formula, space group, system, theory, surface ionization energy [eV]
Cd3Zn2TeSe4, No. 44, "(010)-oriented surface, top layer Se, then Zn, from the bulk band edges", r2SCAN+rVV10, 5.5
EuFCl, No. 129, "(100)-oriented surface, 8.0 Å film", GGA-PBEsol, 2.1
Pd2Se3, No. 63, "2D sheet, 3 layers", r2SCAN+D3(BJ), 4.9
Y5Ru2O12, No. 12, "(100)-oriented surface, top layer Y, then Y and 2 O, from the bulk band edges", HSE, 4.2
Ag2GeTe3, No. 9, "(11-1)-oriented surface, top layer a half layer of Ag, then Ag and Te, from the bulk band edges", r2SCAN+rVV10, 5.3
rhombohedral AlF3, -, "(10-14)-oriented surface, top layer F, then AlF, from the bulk band edges", HSE, 14.2
RbK2NbO4, I-42m, "(100) surface, 11.8 Å film", GGA-PBEsol, 5.0
BiCu2O4, No. 88, (211)-oriented surface, r2SCAN+rVV10, 5.4
Y7ScO12, No. 15, "(110)-oriented surface, top layer YO2, then Sc2O2, from the bulk band edges", HSE, 6.3
NaLaNb4O12, No. 139, (001)-oriented surface, r2SCAN+rVV10, 8.2
ordered In0.75Ga0.25Sb, No. 215, "(210)-oriented surface, top layer Sb, then 2 In, from the bulk band edges", HSE, 4.4
NaCuZrTe3, No. 62, "(100)-oriented surface, 22.1 Å film", HISS, 4.1
FeN, No. 186, (10-10)-oriented surface, r²SCAN, 4.3
Mg2GeS4, Pnma, "(100) surface, ending in Mg over 2 S, from the bulk band edges", HSE, 7.6
β-Mg2V2O7, -, "(001)-oriented surface, top layer O, then O, Mg and V, from the bulk band edges", r²SCAN, 7.5
In2S3, No. 55, "2D sheet, 1 layer", r2SCAN+D3(BJ), 6.8
Tl4Nb2S11, No. 5, (101)-oriented surface, r²SCAN, 5.2
B1 AgF, -, "(001)-oriented surface, 4.9 Å film", r²SCAN, 6.0
Rb2OsO4, I-42m, "(101) surface, 5.1 Å film", GGA-PBEsol, 3.8
Mg3ZnInAsSe4, No. 160, (11-20)-oriented surface, r²SCAN, 5.6
BaSrZnAs2, No. 36, "(010)-oriented surface, top layer Ba, then As, from the bulk band edges", HSE, 2.7
nowackiite (Cu6Zn3As4S12), -, "(10-11)-oriented surface, top layer S, then Cu and Zn, from the bulk band edges", HSE, 6.3
Cu2ZnSiTe2S2, No. 5, "(110)-oriented surface, top layer a half layer of Zn, then S, from the bulk band edges", r²SCAN, 5.4
PtP2O6, No. 53, "(010)-oriented surface, top layer a half layer of Pt, then 2 O, from the bulk band edges", HSE, 8.5